First-principles data

formula & symmetry & case & method & outward relaxation of surface Zr atoms relative to the slab center [Å] \\
\hline
Zr$_6$NiAs$_2$(10$\bar{1}$0) slab & P$\bar{6}$2m, #189 & top layer Zr, then As & DFT (r2SCAN) & -0.30 \\